{"compound": "white elemental phosphorus", "space_group": "P1̄", "method": "r²SCAN+rVV10", "shear modulus G [GPa]": 5, "Young's modulus (Y) [GPa]": 12, "lab value": "P (white, I-43m): shear modulus = 1.77 GPa, Young's modulus = 4.61 GPa"}
{"compound": "La₂Mn₃Ni₄Ga₃", "space_group": "P6/mmm", "method": "r²SCAN", "shear modulus G [GPa]": 50, "Young's modulus (Y) [GPa]": 128}
{"compound": "Cr₂Nb₈O₇", "space_group": "I4/mmm", "method": "r²SCAN", "shear modulus G [GPa]": 139, "Young's modulus (Y) [GPa]": 352}
{"compound": "Au₆ZnAl", "space_group": "I4/mmm", "method": "r²SCAN", "shear modulus G [GPa]": 16.3, "Young's modulus (Y) [GPa]": 47.2, "ν": 0.45, "crystal density [g/cm³]": 15.9, "B [GPa]": 145, "A^U": 15}
{"compound": "Ba₄Au₃In", "space_group": "Pmm2", "method": "r²SCAN", "shear modulus G [GPa]": 11.2, "Young's modulus (Y) [GPa]": 29.8, "ν": 0.33, "crystal density [g/cm³]": 7.35, "B [GPa]": 29.2, "A^U": 0.28}
{"compound": "FeV(PO₄)₂F₂", "space_group": "P1̄", "method": "r²SCAN+U", "shear modulus G [GPa]": 52.9, "Young's modulus (Y) [GPa]": 126, "ν": 0.19, "crystal density [g/cm³]": 3.42, "B [GPa]": 54.1, "A^U": 2.3}
{"compound": "SrCaYRuO6", "space_group": "Pc", "method": "r²SCAN", "shear modulus G [GPa]": 73, "Young's modulus (Y) [GPa]": 188}
{"compound": "yttrium dioxycarbonate (Y₂O₂(CO₃))", "space_group": "Ama2", "method": "r²SCAN", "shear modulus G [GPa]": 56.2, "Young's modulus (Y) [GPa]": 149, "ν": 0.32, "crystal density [g/cm³]": 4.62, "B [GPa]": 137, "A^U": 0.67}